Calculated properties

* tetragonal Y2PdMn3Ga4 (#115): HSE06 cell volume V (10 atoms) 192.8 Å³, volume per atom 19.28 Å³